At the r2SCAN+rVV10 level, La4BiTe2Se (space group P2/m) shows a resistivity times mean free path along worst axis of 31.9 ×10⁻¹⁶ Ω m².
According to r2SCAN meta-GGA, La3Y3Al22 intermetallic (space group Cm) has a resistivity times mean free path along worst axis of 28.6 ×10⁻¹⁶ Ω m².
At the r2SCAN meta-GGA level, Y2Fe2C3 (space group C2/m) shows a resistivity times mean free path along worst axis of 51.0 ×10⁻¹⁶ Ω m².
At the r2SCAN meta-GGA level, the zirconium tin antimonide Zr4SnSb7 (space group Pm) shows a resistivity times mean free path along worst axis of 213 ×10⁻¹⁶ Ω m².
According to r2SCAN meta-GGA, La2Rh5Cu5 intermetallic (space group Pmmm) has a resistivity times mean free path along worst axis of 34.9 ×10⁻¹⁶ Ω m².
According to r2SCAN meta-GGA, the scandium ruthenium germanide Sc2RuGe2 (space group P4/mbm) has a resistivity times mean free path along worst axis of 36.7 ×10⁻¹⁶ Ω m².
At the r2SCAN meta-GGA level, the molybdenum platinum germanide MoPt2Ge3 (space group Pmc2_1) shows a resistivity times mean free path along worst axis of 47.9 ×10⁻¹⁶ Ω m².
At the r2SCAN meta-GGA level, TiCu intermetallic (space group P4mm) shows a resistivity times mean free path along worst axis of 42.2 ×10⁻¹⁶ Ω m².
According to r2SCAN meta-GGA, NbBe12 (space group I4/mmm) has a resistivity times mean free path along worst axis of 20.7 ×10⁻¹⁶ Ω m².
According to r2SCAN meta-GGA, Ni2SrSi2N (space group I4/mmm) has a resistivity times mean free path along worst axis of 31.3 ×10⁻¹⁶ Ω m².
According to r2SCAN meta-GGA, BaLaRh2In4 (space group Amm2) has a resistivity times mean free path along worst axis of 27.0 ×10⁻¹⁶ Ω m².
At the r2SCAN+rVV10 level, the lanthanum tin arsenide La8SnAs5 (space group I-4) shows a resistivity times mean free path along worst axis of 43.4 ×10⁻¹⁶ Ω m².
At the r2SCAN meta-GGA level, the europium yttrium sulfide EuY3S6 (space group P2_1/m) shows a resistivity times mean free path along worst axis of 196 ×10⁻¹⁶ Ω m² and a spin polarisation of current of -28 %.
At the r2SCAN meta-GGA level, Sc2Hf2Zr5 intermetallic (space group C2/m) shows a resistivity times mean free path along worst axis of 17.3 ×10⁻¹⁶ Ω m².
According to r2SCAN meta-GGA, Ca2PtAs2 (space group C2/m) has a resistivity times mean free path along worst axis of 58.7 ×10⁻¹⁶ Ω m².
According to r2SCAN+rVV10, the indium tantalum sulfide InTaS2 (space group P6_3/mmc) has a resistivity times mean free path along worst axis of 37.1 ×10⁻¹⁶ Ω m².
At the r2SCAN meta-GGA level, SrYPt2Zn2 intermetallic (space group P-3m1) shows a resistivity times mean free path along worst axis of 22.4 ×10⁻¹⁶ Ω m².
According to r2SCAN meta-GGA, Sc6GeTe3S2 (space group C2/m) has a resistivity times mean free path along worst axis of 48.8 ×10⁻¹⁶ Ω m².
At the r2SCAN meta-GGA level, BaMgGa3 intermetallic (space group I-4m2) shows a resistivity times mean free path along worst axis of 26.3 ×10⁻¹⁶ Ω m².
At the r2SCAN meta-GGA level, CuAg3Zn12 intermetallic (space group P4/mmm) shows a resistivity times mean free path along worst axis of 9.95 ×10⁻¹⁶ Ω m².
According to r2SCAN meta-GGA, Pr2NiGa12 intermetallic (space group P4/nbm) has a resistivity times mean free path along worst axis of 54.5 ×10⁻¹⁶ Ω m².
According to r2SCAN+rVV10, the silver lead palladium bromide Ag2PbPdBr8 (space group P2/m) has a resistivity times mean free path along worst axis of 243 ×10⁻¹⁶ Ω m².
At the r2SCAN meta-GGA level, the strontium ruthenium silicide SrRu2Si2 (space group Fddd) shows a resistivity times mean free path along worst axis of 97.1 ×10⁻¹⁶ Ω m².
At the r2SCAN meta-GGA level, Y4Mg3Mn2 intermetallic (space group P2/m) shows a resistivity times mean free path along worst axis of 53.5 ×10⁻¹⁶ Ω m².